First-principles data

formula & symmetry & case & theory & remark & total energy with respect to the I4mm-ordered phase [meV per atom] \\
\hline
tetragonal BaSrCa4P2Bi2 & P4mm & P4mm-ordered, unlike-pair fraction 0% & PBEsol+D3 & doubtful: it includes the strain energy of another functional's geometry & -3.422 \\